Computed values

r²SCAN run on orthorhombic Al3BSb4 [Pmm2] finished: cell volume V (8 atoms) = 211.3 Å³
HSE run on orthorhombic Ti2HfO [Cmmm] finished: cell volume V = 115.5 Å³, number of formula units Z = 2, volume per atom = 14.44 Å³